Calculated properties

r2SCAN+rVV10 run on Fm-3m PbS(100) on F-43m CdS(100) finished: ideal work of separation (W_sep) = 0.645 J/m2, minimum interfacial distance = 2.64 Å, interfacial dipole energy = -0.385 eV
r2SCAN+rVV10 run on Cm B4C(010)/Fm-3m PbSe(100) finished: ideal work of separation (W_sep) = 2.18 J/m2, minimum interfacial distance = 2.01 Å
r2SCAN+rVV10 run on P-6m2 GaSe(0001)/P6_3/mmc WSe2(0001) finished: ideal work of adhesion = 0.26 J/m2, minimum distance across the interface = 3.65 Å, dipole at the interface = -0.01 eV
r2SCAN+rVV10 run on P4mm BaTiO3(100)/R-3m NaTmS2(10-14) finished: ideal work of separation (W_sep) = 1.76 J/m2, minimum interfacial distance = 2.36 Å, interfacial dipole energy = -0.12 eV
r2SCAN+rVV10 run on I4/m Hf5Te4(110)/Pnma SrTa2O6(100) (remark: this method failed a lab check: work of separation) finished: ideal work of separation (W_sep) = 0.83 J/m2
r2SCAN+rVV10 run on P6_3/mmc Ti(0001)/P6_3mc MoN(11-20) finished: ideal work of separation (W_sep) = 5.86 J/m2, minimum interfacial distance = 2.08 Å, contact potential across the interface = 0.689 eV
r2SCAN+rVV10 run on P-4m2 Si3Ge(112) [diamond structure (110)]/Ia-3 Y2O3(110) finished: ideal work of separation (W_sep) = 1.93 J/m2, minimum interfacial distance = 1.68 Å, interfacial dipole energy = 2.71 eV
r2SCAN+rVV10 run on Pnma Cr3C2(001)/P6_3/mmc Ti2AlC(0001) finished: ideal work of separation (W_sep) = 4.93 J/m2, minimum interfacial distance = 2.17 Å, contact potential across the interface = 0.02 eV
r2SCAN+rVV10 run on Sb(0001) on a tugarinovite-structured WO2(111) substrate finished: separation work = 0.75 J/m2, effective work of adhesion min(W_sep, 2γ_metal) = 0.60 J/m2, Young contact angle θ_Y = 0 degrees, interface distance d_int = 2.18 Å
r2SCAN+rVV10 run on Cmcm YGe3(010)/Pnma Sb2Se3(100) (remark: this method failed a lab check: work of separation) finished: ideal work of separation (W_sep) = 1.69 J/m2
r2SCAN+rVV10 run on Ag(001) on an orthorhombic perovskite-structured YAlO3(100) substrate (remark: this method failed a lab check: a work of adhesion's change between two substrates) finished: separation work = 0.96 J/m2, effective work of adhesion min(W_sep, 2γ_metal) = 0.96 J/m2, Young contact angle θ_Y = 105 degrees
r2SCAN+rVV10 run on R-3m SrCN2(01-12)/Cc Ga2Se3(010) finished: ideal work of separation (W_sep) = 0.977 J/m2, minimum interfacial distance = 2.00 Å, interfacial dipole energy = -1.64 eV
r2SCAN+rVV10 run on R-3c Al2O3(0001)/Pnnm FeSe2(001), lattice match 2 finished: ideal work of separation (W_sep) = 0.614 J/m2, minimum interfacial distance = 2.49 Å, interfacial dipole energy = 0.0722 eV
r2SCAN+rVV10 run on I4/mcm Ta5Si3(211) on R-3m YOF(0001) (remark: this method failed a lab check: work of separation) finished: ideal work of separation (W_sep) = 0.85 J/m2
r2SCAN+rVV10 run on Cm B4C(010)/Fm-3m CeO2(111) finished: ideal work of separation (W_sep) = 2.75 J/m2, minimum interfacial distance = 1.40 Å, interfacial dipole energy = 0.40 eV
r2SCAN+rVV10 run on P2_1/c Co2Al9(001)/Fm-3m Cu(111) finished: ideal work of separation (W_sep) = 3.04 J/m2, minimum interfacial distance = 2.33 Å, contact potential across the interface = -0.794 eV
r2SCAN+rVV10 run on Ti(0001) on a scheelite-structured LiYF4(101) substrate (remark: this method failed a lab check: a work of adhesion's change between two substrates) finished: separation work = 1.09 J/m2, effective work of adhesion min(W_sep, 2γ_metal) = 1.09 J/m2, Young contact angle θ_Y = 123 degrees
r2SCAN+rVV10 run on Pm-3m Ca3BiN(110)/Fm-3m CaF2(110) finished: ideal work of separation (W_sep) = 0.878 J/m2, minimum interfacial distance = 2.24 Å, interfacial dipole energy = 0.466 eV
r2SCAN+rVV10 run on Fm-3m Cs2TeCl6(100) on P21/m HfS3(001), fit 2 finished: ideal work of separation (W_sep) = 0.142 J/m2, minimum interfacial distance = 3.39 Å, interfacial dipole energy = -0.0334 eV
r2SCAN+rVV10 run on P-4m2 HgCdTe2(100) [zincblende (110)]/P6_3mc CdSe(10-10) finished: ideal work of separation (W_sep) = 0.26 J/m2, minimum interfacial distance = 2.77 Å, interfacial dipole energy = -0.40 eV
r2SCAN+rVV10 run on Sb(0001) on a tugarinovite-structured MoO2(−101) substrate finished: separation work = 0.35 J/m2, effective work of adhesion min(W_sep, 2γ_metal) = 0.35 J/m2, Young contact angle θ_Y = 81 degrees, interface distance d_int = 2.57 Å
r2SCAN+rVV10 run on Fm-3m ZrO2(111)/P4_2/mnm TiO2(100) finished: ideal work of separation (W_sep) = 1.50 J/m2, minimum interfacial distance = 1.80 Å, interfacial dipole energy = -0.72 eV
r2SCAN+rVV10 run on P63/mmc Hf(10-10) on I4/mcm CoSn2(101), fit 4 finished: ideal work of separation (W_sep) = 3.15 J/m2, minimum interfacial distance = 2.45 Å, contact potential across the interface = -0.455 eV
r2SCAN+rVV10 run on P4_2/mnm IrO2(100)/C2/c Lu2SiO5(20-1) (remark: this method failed a lab check: work of separation) finished: ideal work of separation (W_sep) = 1.85 J/m2
r2SCAN+rVV10 run on TiAl(101) on a HfO2(001) (baddeleyite type) substrate (remark: this method failed a lab check: a work of adhesion's change between two substrates) finished: separation work = 1.86 J/m2, effective work of adhesion min(W_sep, 2γ_metal) = 1.86 J/m2, Young contact angle θ_Y = 95.2 degrees
r2SCAN+rVV10 run on C2/m AlNbO4(110)/F-43m GaSb(110) finished: ideal work of separation (W_sep) = 0.66 J/m2, minimum interfacial distance = 1.95 Å, interfacial dipole energy = -0.13 eV
r2SCAN+rVV10 run on P6_3/mmc Mg(0001)/Pmmn Cu3Al(021), lattice match 3 finished: ideal work of separation (W_sep) = 2.02 J/m2, minimum interfacial distance = 2.47 Å, contact potential across the interface = -0.883 eV
r2SCAN+rVV10 run on Fm-3m YSe(100) on I4/mmm HfH2(101) finished: ideal work of separation (W_sep) = 1.05 J/m2, minimum interfacial distance = 2.27 Å, contact potential across the interface = -0.954 eV
r2SCAN+rVV10 run on Fm-3m YH2(111)/P6/mmm YCu5(10-10) finished: ideal work of separation (W_sep) = 1.74 J/m2, minimum interfacial distance = 1.74 Å, contact potential across the interface = -1.43 eV
r2SCAN+rVV10 run on TiN(001) on a matlockite-structured LaOCl(001) substrate (remark: this method failed a lab check: a work of adhesion's change between two substrates) finished: separation work = 0.38 J/m2, effective work of adhesion min(W_sep, 2γ_metal) = 0.38 J/m2, Young contact angle θ_Y = 142 degrees
r2SCAN+rVV10 run on Pm-3m LaZn(100) on C2/c NdNbO4(110) (remark: this method failed a lab check: work of separation) finished: ideal work of separation (W_sep) = 1.46 J/m2
r2SCAN+rVV10 run on P63/mmc Tl(0001) on Pm-3m RuAl(110) finished: ideal work of separation (W_sep) = 2.09 J/m2, minimum interfacial distance = 2.77 Å, contact potential across the interface = -1.10 eV